Calculated properties

formula, symmetry, theory, result
AgPd3Ti8, P4/mmm, r2SCAN, Ti 3d PDOS at EF (states/eV/Ti atom) 0.63; Pd 4d PDOS at EF (states/eV/Pd atom) 0.22; Ag 4d PDOS at EF (states/eV/Ag atom) 0.053
AgMn4O8, C2/m, r2SCAN+U, Ag 4d PDOS at EF (states/eV/Ag atom) 0.13; Mn 3d PDOS at EF (states/eV/Mn atom) 0.25; O 2p PDOS at EF (states/eV/O atom) 0.16
PtY4AsS2, P2/m, r2SCAN, Y 4d PDOS at EF (states/eV/Y atom) 0.76; Pt 5d PDOS at EF (states/eV/Pt atom) 0.17; As 4s PDOS at EF (states/eV/As atom) 0.005; As 4p PDOS at EF (states/eV/As atom) 0.088; S 3p PDOS at EF (states/eV/S atom) 0.048
Ca2P, I4/mmm, r2SCAN+rVV10, Ca 3d PDOS at EF (states/eV/Ca atom) 0.19; P 3p PDOS at EF (states/eV/P atom) 0.038
PdFrTe, C2/m, r2SCAN+rVV10, Pd 4d PDOS at EF (states/eV/Pd atom) 0.34; Te 5s PDOS at EF (states/eV/Te atom) 0.013; Te 5p PDOS at EF (states/eV/Te atom) 0.46
CaGe, Cmcm, r2SCAN, Ca 3d PDOS at EF (states/eV/Ca atom) 0.39; Ge 4s PDOS at EF (states/eV/Ge atom) 0.029; Ge 4p PDOS at EF (states/eV/Ge atom) 0.28
Ga2Au8Sc, P-1, r2SCAN, Sc 3d PDOS at EF (states/eV/Sc atom) 0.63; Au 5d PDOS at EF (states/eV/Au atom) 0.075; Ga 4s PDOS at EF (states/eV/Ga atom) 0.12; Ga 4p PDOS at EF (states/eV/Ga atom) 0.28
InMgLa, Imma, r2SCAN, La 5d PDOS at EF (states/eV/La atom) 0.87; La 4f PDOS at EF (states/eV/La atom) 0.082; In 5s PDOS at EF (states/eV/In atom) 0.038; In 5p PDOS at EF (states/eV/In atom) 0.29
Al8Ir2Rh, Immm, r2SCAN, Rh 4d PDOS at EF (states/eV/Rh atom) 0.23; Ir 5d PDOS at EF (states/eV/Ir atom) 0.21; Al 3p PDOS at EF (states/eV/Al atom) 0.16
GaAuCu, I4mm, r2SCAN, Cu 3d PDOS at EF (states/eV/Cu atom) 0.095; Au 5d PDOS at EF (states/eV/Au atom) 0.065; Ga 4s PDOS at EF (states/eV/Ga atom) 0.12; Ga 4p PDOS at EF (states/eV/Ga atom) 0.30
AgPt, Pmmn, r2SCAN, Pt 5d PDOS at EF (states/eV/Pt atom) 0.52; Ag 4d PDOS at EF (states/eV/Ag atom) 0.034
Al3Au2Sr, C2/m, r2SCAN, Sr 4d PDOS at EF (states/eV/Sr atom) 0.57; Au 5d PDOS at EF (states/eV/Au atom) 0.088; Al 3p PDOS at EF (states/eV/Al atom) 0.44
MnWV2, F-43m, r2SCAN, V 3d PDOS at EF (states/eV/V atom) 0.60; W 5d PDOS at EF (states/eV/W atom) 0.32; Mn 3d PDOS at EF (states/eV/Mn atom) 0.35
GaFe6Ge, P-6m2, r2SCAN, Fe 3d PDOS at EF (states/eV/Fe atom) 0.51; Ga 4s PDOS at EF (states/eV/Ga atom) 0.049; Ga 4p PDOS at EF (states/eV/Ga atom) 0.27; Ge 4s PDOS at EF (states/eV/Ge atom) 0.042; Ge 4p PDOS at EF (states/eV/Ge atom) 0.33
MnPt2Si, Cmcm, r2SCAN, Pt 5d PDOS at EF (states/eV/Pt atom) 0.14; Mn 3d PDOS at EF (states/eV/Mn atom) 0.15; Si 3p PDOS at EF (states/eV/Si atom) 0.22
Bi2In5Mg12, C2/m, r2SCAN, In 5s PDOS at EF (states/eV/In atom) 0.088; In 5p PDOS at EF (states/eV/In atom) 0.62; Bi 6s PDOS at EF (states/eV/Bi atom) 0.015; Bi 6p PDOS at EF (states/eV/Bi atom) 0.58
Al2Ga5Zn2, Ima2, r2SCAN, Zn 3d PDOS at EF (states/eV/Zn atom) 0.011; Ga 4s PDOS at EF (states/eV/Ga atom) 0.084; Ga 4p PDOS at EF (states/eV/Ga atom) 0.30; Al 3p PDOS at EF (states/eV/Al atom) 0.23
Pd5IrV2, Amm2, r2SCAN, V 3d PDOS at EF (states/eV/V atom) 1.26; Ir 5d PDOS at EF (states/eV/Ir atom) 0.69; Pd 4d PDOS at EF (states/eV/Pd atom) 0.39
Sn2Sr6Ge, P-62m, r2SCAN, Sr 4d PDOS at EF (states/eV/Sr atom) 0.010; Sn 5s PDOS at EF (states/eV/Sn atom) 0.00; Sn 5p PDOS at EF (states/eV/Sn atom) 0.026; Ge 4s PDOS at EF (states/eV/Ge atom) 0.002; Ge 4p PDOS at EF (states/eV/Ge atom) 0.007
RhPd8Zn2, C2/m, r2SCAN, Rh 4d PDOS at EF (states/eV/Rh atom) 2.00; Pd 4d PDOS at EF (states/eV/Pd atom) 0.94; Zn 3d PDOS at EF (states/eV/Zn atom) 0.011
Y5CuZn4, P4/mmm, r2SCAN, Y 4d PDOS at EF (states/eV/Y atom) 1.26; Cu 3d PDOS at EF (states/eV/Cu atom) 0.099; Zn 3d PDOS at EF (states/eV/Zn atom) 0.021
AlGaPtRh, P4mm, r2SCAN, Rh 4d PDOS at EF (states/eV/Rh atom) 0.65; Pt 5d PDOS at EF (states/eV/Pt atom) 0.22; Ga 4s PDOS at EF (states/eV/Ga atom) 0.057; Ga 4p PDOS at EF (states/eV/Ga atom) 0.23; Al 3p PDOS at EF (states/eV/Al atom) 0.20
MgNa2Rb3F9, P-3m1, r2SCAN, F 2p PDOS at EF (states/eV/F atom) 1.50
Pt3Bi3O11, Pn-3, r2SCAN, Bi 6s PDOS at EF (states/eV/Bi atom) 0.14; Bi 6p PDOS at EF (states/eV/Bi atom) 0.038; Pt 5d PDOS at EF (states/eV/Pt atom) 0.63; O 2p PDOS at EF (states/eV/O atom) 0.31
Ag2Sr8P, C2/m, r2SCAN+rVV10, Sr 4d PDOS at EF (states/eV/Sr atom) 0.60; Ag 4d PDOS at EF (states/eV/Ag atom) 0.016; P 3p PDOS at EF (states/eV/P atom) 0.19
IrRuYSi2, I-4m2, r2SCAN, Y 4d PDOS at EF (states/eV/Y atom) 0.44; Ru 4d PDOS at EF (states/eV/Ru atom) 0.36; Ir 5d PDOS at EF (states/eV/Ir atom) 0.20; Si 3p PDOS at EF (states/eV/Si atom) 0.13
ScAg7F12, R-3, r2SCAN, Ag 4d PDOS at EF (states/eV/Ag atom) 0.50; Sc 3d PDOS at EF (states/eV/Sc atom) 0.013; F 2p PDOS at EF (states/eV/F atom) 0.12
Ni2BiTe2, P63/mmc, r2SCAN+rVV10, Bi 6s PDOS at EF (states/eV/Bi atom) 0.058; Bi 6p PDOS at EF (states/eV/Bi atom) 0.17; Ni 3d PDOS at EF (states/eV/Ni atom) 0.59; Te 5s PDOS at EF (states/eV/Te atom) 0.014; Te 5p PDOS at EF (states/eV/Te atom) 0.59
Bi2ZnMg2, Ibam, r2SCAN+rVV10, Zn 3d PDOS at EF (states/eV/Zn atom) 0.006; Bi 6s PDOS at EF (states/eV/Bi atom) 0.007; Bi 6p PDOS at EF (states/eV/Bi atom) 0.27
La3Mg2Pd3In, Amm2, r2SCAN, La 5d PDOS at EF (states/eV/La atom) 0.95; La 4f PDOS at EF (states/eV/La atom) 0.12; Pd 4d PDOS at EF (states/eV/Pd atom) 0.14; In 5s PDOS at EF (states/eV/In atom) 0.050; In 5p PDOS at EF (states/eV/In atom) 0.93
RhFeTl2O6, R3, r2SCAN+U, Tl 6s PDOS at EF (states/eV/Tl atom) 0.001; Tl 6p PDOS at EF (states/eV/Tl atom) 0.001; Fe 3d PDOS at EF (states/eV/Fe atom) 0.006; Rh 4d PDOS at EF (states/eV/Rh atom) 0.14; O 2p PDOS at EF (states/eV/O atom) 0.017
Fe5Mn2, P-1, r2SCAN, Mn 3d PDOS at EF (states/eV/Mn atom) 0.62; Fe 3d PDOS at EF (states/eV/Fe atom) 0.57